Simulation summary

* C$_{13}$H$_{9}$BF$_{2}$N$_{2}$S (space group Cc): r2SCAN+rVV10 rate of change of the band gap with pressure -74.1 meV/GPa, calculated V(dE_g/dV) 0.78 eV, calculated change in the smallest direct energy gap per unit volumetric strain 0.83 eV, bulk modulus 10.6 GPa
* LaZnSbO (space group P4/nmm), neutral $\mathrm{V_{La}}$, under lanthanum-rich conditions: DFT (r2SCAN) formation energy before relaxation 8.35 eV
* magnesium rhodium nitride (MgRhN) (space group P4$_{2}$/mmc): MS-B86bl V/N 13.5 Å3/atom
* intermetallic Mg$_{5}$ZnGa (space group P4/mmm): DFT (r2SCAN) average Bader volume of Mg 12.1 Å³, average Bader volume of Zn 43.8 Å³, average Bader volume of Ga 42.4 Å³
* ordered LiCl$_{0.75}$Br$_{0.25}$ (space group Pm$\bar{3}$m): WC lowest ω$_{opt}$(Γ) (< 0 if imaginary) 93.85 cm^-1
* Ti(SO3)2 (space group P21/c), at 300 K: r2SCAN+U median velocity of the phonons responsible for heat conduction 2.4 km/s
* Ag$_{2}$SiSeS$_{2}$ (space group Cmc2$_{1}$): r2SCAN+rVV10 density 4.84 g cm⁻³, decomposition energy (negative if stable) 45 meV/atom, cohesive energy (E$_{coh}$) 3.73 eV/atom
* Sn3SbSe6 (space group P21/m): hybrid DFT (HSE06) calculated band-gap energy (incl. SOC) 0.00 eV
* Pt2SnS6 (space group C2/m), N on S's site, site 4i at 0.33 0 0.9: r2SCAN+rVV10 with HSE06 band edges acceptor ionization energy (0/1-) 1.05 eV, (0/1-) defect level below the bottom of the conduction band 0.88 eV
* scandium aluminum silicide (ScAlSi) (space group P$\bar{6}$2m): DFT (r2SCAN) Al–Si nearest-neighbor distance 2.55 Å, Sc–Si nearest-neighbor distance 2.64 Å
* barium yttrium manganese oxide (BaYMn$_{2}$O$_{5}$) (space group P4/nmm), neutral $\mathrm{V_{O}}$, under O-rich conditions, 8j site with fractional coordinates 0.01, 0.01, 0.68: r2SCAN+U formation energy before relaxation 5.17 eV, change in total magnetic moment 0.4 μB
* lead lanthanum niobium oxide (Pb$_{2}$LaNbO$_{6}$) (space group C2/m): hybrid DFT (HSE06) calculated E$_{g}$ 3.12 eV
* Cs$_{2}$TeI$_{6}$ (space group Fm$\bar{3}$m), $\mathrm{V_{I}}$, μ$_{i}$ fixed by the host's decomposition phases: r2SCAN+rVV10 with HSE06 band edges formation energy with the Fermi level at midgap 0.74 eV
* CdZnSe2 (space group P-4m2): r2SCAN+rVV10 energy above the ground-state hull 14 meV/atom, cohesive energy (E$_{coh}$) 2.87 eV/atom, density 5.52 g cm⁻³
* LaPtGe$_{2}$Si (space group I4mm): OFR2 calculated E$_{g}$ 0.00 eV
* C occupying the Si site at the SiO$_{2}$/Si(111) boundary, abrupt model, areal density 1.95 × 10¹⁴ cm⁻²: DFT (r2SCAN) (remark: energies inside the oxide are probably several eV too high; an idealized interface; this method failed its lab check) energy change on moving the impurity from the main interface site to a substitutional site in the silicon interior 0.89 eV, energy change on moving the solute from the main interface site to a substitutional site in the 6th Si atomic layer 0.79 eV, energy at the substitutional site in the third Si atomic layer relative to the main interface site 0.64 eV, energy for Si-site substitution in the second atomic layer of Si with respect to the main interfacial site 0.00 eV, substitutional impurity energy in the first atomic plane of silicon, referenced to the principal interfacial site 2.55 eV, relative energy of an interstitial in the bulk of SiO$_{2}$ (main interface site as zero) 3.58 eV